[r2SCAN shifted to the HSE06 gap] Li3GaF6 (Pna21): direct optical absorption onset E_onset at 1 μm⁻¹ = 9.43 eV, calculated absorption edge offset above Eg = 0.13 eV, direct optical absorption onset E_onset at 10 μm⁻¹ = 9.81 eV, optical absorption coefficient for vertical transitions at a wavelength of 589 nm = 0.00 per μm, η_max of an ideal 0.5 μm thick solar cell (direct transitions only) = 0.0 %
[MGGAC] InGa2Al2As5 (I-4m2): hole effective mass (harmonic mean over directions) = 0.275 m_0
[HSE06 with spin–orbit coupling] Hg0.25Zn0.75S0.9375Te0.0625/AlAsSb (18.75% Sb) heterostructure, (110) orientation, at the in-plane lattice constant of GaAs (remark: this method failed a lab check: barrier for electrons): CBM of AlAs0.8125Sb0.1875 relative to Hg0.25Zn0.75S0.9375Te0.0625 = 0.483 eV
[rMS-RPBEl] In2SnGeGa2Te6 (Amm2) (remark: doubtful: it includes the strain energy of another functional's geometry): formation enthalpy = -0.18 eV per atom
[r2SCAN+rVV10] Y2ScIn3Te6 (C2/m): per-atom electron population of the occupied Y(4d) states = 1.9, per-atom electron population of the occupied Sc(3d) states = 1.7, barycentre of the filled part of the Sc 3d band referenced to the Fermi energy = -3.23 eV, per-atom electron population of the occupied In(5s) states = 1.9, barycentre of the filled part of the In 5s band referenced to the Fermi energy = -4.44 eV, per-atom electron population of the occupied In(5p) states = 1.1
[WC] Rb2SrCdAs2 (P-4m2): atomic volume = 32.3 A^3/atom
[r²SCAN] Al3BC3 (P63cm): ΔE_hull = 0.0 meV per atom, crystal binding energy relative to isolated atoms = 5.91 eV per atom, mass per unit volume = 2.66 g/cc; vs experiment: Al3BC3 (phase not stated): density 2.58 g/cm³ (ceramic)
[r2SCAN+rVV10] LaGaBi2 (P4/mmm): Vzz at the La nucleus = -2.25 ×10²¹ V/m², ηQ(La) = 0.00, La NQCC (absolute value) = 11.2 MHz, highest zero-field quadrupole resonance frequency of the La nuclei = 2.40 MHz, Vzz at the Ga nucleus = 5.60 ×10²¹ V/m², ηQ(Ga) = 0.00